1. hexagonal BCeCo4 (space group P6/mmm, No. 191): r2SCAN E_hull 40 meV per atom, cohesive energy 5.03 eV per atom, density of states at the Fermi level 0.84 per eV per atom, unrenormalized Sommerfeld coefficient γ0 11.88 mJ/(mol K²), ρ 8.66 g cm⁻³